formula & space group & theory & result \\
\hline
Al₂Pt₂Sr & I4/mmm & DFT-r2SCAN & unit cell volume (Z = 2) 198.2 Å³ \\
Cd₄SSeTe₂ & Cm & Stillinger-Weber (force field) & volume of the conventional unit cell (16 atoms) 478.9 Å³ \\